According to HSE, Na2LiF3 (C2/m) has a calculated band gap of 9.19 eV.

According to GGA-PBEsol, Cd₂ZnGe (F-43m, no. 216) has a density of states within about 0.2 eV of the Fermi level of 0.325 states/eV per atom and a mean Fermi velocity of 9.697 10⁵ m/s.

At the MACE-MPA-0 (machine-learned potential) level, Nb2CGa MAX phase (P63/mmc) shows a lowest optical phonon at the zone centre (negative if imaginary) of 79.13 cm⁻¹.

According to GGA-PBEsol, SbBPAs (R3m) has a lowest optical phonon at the zone centre (negative if imaginary) of 57.70 cm⁻¹.

At the LDA level, Sc₂PI₂ (P-3m1, no. 164) shows a calculated band gap of 0.00 eV.

According to r2SCAN+rVV10, AgPb₂InS₄ (P2/m, no. 10) has a volume of 22.6 Å³ per atom.

According to r2SCAN+rVV10, CaCuI3 (C2/m) has a magnetic moment of 0.00 μB per atom.

At the GGA-PBEsol level, beryllium diboride (BeB₂) (R3m, no. 160) shows a magnetic moment of 0.00 μB per atom.

At the HSE level, TlFeF₄ (P4/mmm, no. 123) shows a calculated band gap of 4.56 eV.

At the GGA-PBEsol level, ordered Sc₀.₂₅Ga₀.₂₅Al₀.₅N (Pm, no. 6) shows a static dielectric constant of 10.6.

At the r²SCAN level, CaPd₃Be (Pm-3m, no. 221) shows a formation energy of -0.60 eV per atom.

When SiC (cubic, F-43m) at ambient pressure is measured, the smallest direct gap is 6.0 eV (300 K). According to GW (G0W0@PBE), beta-silicon carbide (pressurized to 6 GPa) has a calculated smallest direct gap of 5.677 eV.

At the r²SCAN level, Cd₂SbI (I-42d, no. 122) shows a volume of 38.1 Å³ per atom.

At the rev-vdW-DF2 level, SbAsO₃ (Cc, no. 9) shows a calculated band gap of 3.57 eV.

According to r2SCAN+rVV10, ordered Mg₀.₅Cd₀.₅Zr₃ (P4/mmm, no. 123) has a formation energy of -0.03 eV per atom.

At the PBEsol, on the structure from r2SCAN+rVV10 level, PdSiSe (P2₁3, no. 198) shows an electronic permittivity in PBEsol of 28.98.

According to r²SCAN, ScPt₂ (Immm, no. 71) has a density of 14.54 g/cm³, a cohesive energy of 6.15 eV/atom and a states at Fermi level of 0.48 per eV per atom.

According to r²SCAN, NaTmTl2 (Fm-3m) has a formation energy of -0.29 eV per atom.

According to r2SCAN+rVV10, RbLuHfO₄ (P2/m, no. 10) has a bulk modulus of 74 GPa, a shear modulus of 43 GPa and a Young's modulus of 109 GPa.

At the GGA-PBEsol level, YGaH (Cmcm, no. 63) shows a phonon-limited resistivity at 300 K along the best direction of 19.18 μΩ cm, a ratio of the highest to the lowest resistivity by direction of 1.57, a phonon-limited resistivity at 77 K by Ziman's formula of 3.54 μΩ cm, a rise of the phonon-limited resistivity with temperature at 300 K of 0.40 % per K, a Drude lifetime of the electrons at 300 K of 10.1 fs and a plasma energy in PBEsol of 4.64 eV.

According to LDA, rock-salt CaSe (Fm-3m) has a hole mass (harmonic mean over directions) of 0.360 m_e, a shear modulus (Hill average) of 37.88 GPa, a Young's modulus (Hill average) of 93.21 GPa, an elastic constant C11 of 133.6 GPa and an elastic constant C12 of 19.58 GPa.

According to GGA-PBEsol, ordered AlP₀.₅As₀.₅ (I-42d, no. 122) has a formation energy of -0.50 eV per atom.

At the r2SCAN+rVV10 level, CoBr₂·2H₂O (C2/m, no. 12) shows a formation energy of -0.93 eV per atom.

According to r2SCAN+rVV10, the (11-20) surface of InBP2 (R3m) (7.3 Å film) has a surface electron affinity of 4.41 eV.